First-principles data

rev-vdW-DF2 predicts that Ga3AlN3Sb in P3m1 has a unit cell volume (Z = 1) of 121.2 Å³.
r²SCAN+U gives FeRbF3 in P4/mmm, no. 123 a unit-cell volume of 73.05 Å³, a number of formula units Z of 1 and a volume per atom of 14.61 Å³.
SevenNet-0+D3(BJ) (machine-learned potential) predicts that GaSeI in P2_1/m, no. 11 has a volume of the unit cell (6 atoms) of 192.0 Å³.
r2SCAN gives Ta3Mo in P4/nmm a cell volume (8 atoms) of 138.7 Å³.
r²SCAN+rVV10 predicts that caesium cadmium bromide in Pnma, no. 62 has a volume of the unit cell (20 atoms) of 663.2 Å³.
LDA predicts that AuPtBa4 in C2/m, no. 12 has a conventional cell volume (12 atoms) of 496.7 Å³ and a volume per atom of 41.39 Å³.
HSEsol gives CdNaRbTe2 in I-4m2, no. 119 a unit cell volume of 339.1 Å³ and a number of atoms in the cell of 10.
PET-MAD-S 1.6 (machine-learned potential) predicts that hexagonal close-packed magnesium metal has a cell volume of 45.53 Å³ and a number of atoms in the cell of 2.
r2SCAN predicts that AgLaMgSi2 in F222, no. 22 has a cell volume of 408.3 Å³ and a number of atoms in the cell of 20.
PBEsol gives GaAuO2 in P6_3/mmc, no. 194 a unit-cell volume of 95.85 Å³ and a number of atoms in the cell of 8.
r²SCAN+U+rVV10 gives TlTi2Br6 in C2/m a volume of the conventional unit cell of 577.3 Å³ and a number of atoms in the cell of 18.
HSE06 gives CuAcF6 in C2/m, no. 12 a unit-cell volume (16 atoms) of 203.8 Å³.
HSE06 predicts that Na2Rb4PAs in P-6m2, no. 187 has a cell volume of 282.3 Å³ and a number of formula units Z of 1.
MS1 gives HgSn2O2Cl2 in C2/m, no. 12 a unit cell volume (14 atoms) of 325.6 Å³ and a volume per atom of 23.26 Å³.
HSEsol gives AuHgRbI6 in I-4m2, no. 119 a unit cell volume (18 atoms) of 872.5 Å³.
LDA gives antifluorite potassium telluride a volume of the conventional unit cell of 496.0 Å³ and a number of atoms in the cell of 12.